Q: What does HSE give for CaMn(CO3)2 (No. 148)?
A: The sizes of the largest moments within atomic spheres (Mn) is 4.31 μB.

Task: estimate the r²SCAN result for Ba2Pt6GaAs (No. 166).
Answer: electrons per atom (filled shells, Ga 4p) 2.4, band centre from the Fermi level (filled shells, Ga 4p) -3.44 eV, electrons per atom (filled shells, As 4s) 1.5, band centre from the Fermi level (filled shells, As 4s) -12.73 eV, electrons per atom (filled shells, As 4p) 3.8 and band centre from the Fermi level (filled shells, As 4p) -4.82 eV

Task: estimate the r²SCAN result for Y10RuCd3 (No. 194).
Answer: mean Bader basin volume (Ru) 38.2 Å³ and mean Bader basin volume (Cd) 38.6 Å³

Q: What does r²SCAN give for TiRuAl2 (F-43m)?
A: The mean electron mass is 0.44 m_e.

Q: What does r²SCAN give for stannic pyrophosphate (SnP2O7) (No. 14)?
A: The bulk over shear modulus is 1.40, the longitudinal sound speed is 4.98 km/s, the transverse sound speed is 3.01 km/s, the mean sound speed is 3.33 km/s, the Debye temperature is 415 K and the minimum lattice thermal conductivity is 1.1 W/(m K).

Q: What does r2SCAN+U give for ZnMnGeO4 (No. 62) (temperature: 300 K)?
A: The frequency below which heat is carried in 100 nm grains (50%) is 68 cm-1 and the frequency below which heat is carried in 100 nm grains (90%) is 199 cm-1.

Task: estimate the r2SCAN+rVV10 result for BaZrPd2Sb2 (No. 164).
Answer: states at Fermi level with spin-orbit coupling 0.42 per eV per atom

Task: estimate the r2SCAN with spin–orbit coupling result for free holes in BaSnGe3O9 (No. 188).
Answer: Seebeck coefficient at 900 K (doping 1e+18 per cm³) 808 μV/K, Seebeck coefficient at 900 K (doping 1e+19 per cm³) 609 μV/K, Seebeck coefficient at 900 K (doping 1e+20 per cm³) 411 μV/K and Seebeck coefficient at 900 K (doping 1e+21 per cm³) 211 μV/K

Task: estimate the SOGGA11 result for HfTi2Zn3 (No. 123).
Answer: lowest optical phonon at the zone centre (negative if imaginary) 98.91 cm⁻¹

Q: What does r2SCAN+U+rVV10 give for TlSn2VCl8 (No. 2)?
A: The electron density of states mass is 4.5 m_e, the effective density of conduction states at 300 K is 2.4e+20 per cm³, the distance to the next conduction band of its spin is 1.26 eV, the distance to the conduction bottom of the other spin is 1.22 eV, the hole mass is 3.9 m_e and the hole density of states mass is 3.7 m_e.

Q: What does r²SCAN give for YPdGa2 (No. 63) (remark: without LO-TO splitting)?
A: The top optical phonon is 224 cm-1.

Q: What does r2SCAN+rVV10 give for C14H11BrClNO (No. 2)?
A: The electrons per atom (filled shells, C 2p) is 2.8, the band centre from the valence band top (filled shells, C 2p) is -5.10 eV, the electrons per atom (filled shells, H 1s) is 0.7, the band centre from the valence band top (filled shells, H 1s) is -5.96 eV, the electrons per atom (filled shells, O 2p) is 4.6 and the band centre from the valence band top (filled shells, O 2p) is -5.04 eV.

Task: estimate the HSE result for the (0 1 0) face of BaSr3O4 (No. 65) (BaSrO2 termination above Sr2O2, from the bulk band edges).
Answer: surface electron affinity -0.32 eV

Task: estimate the GGA-PBEsol result for the (11-20) surface of Y2SnC (R-3m) (3.6 Å film).
Answer: work function 2.67 eV

Task: estimate the r2SCAN+rVV10 with HSE06 band edges result for Sb substituting for Te (Sb_Te) in In2TeSe4 (No. 87) (at the defect's most favorable μ limit).
Answer: formation energy with Fermi level in mid gap 0.96 eV

Q: What does HSE give for C30H30ClNO6S (No. 1)?
A: The theoretical band gap is 3.66 eV.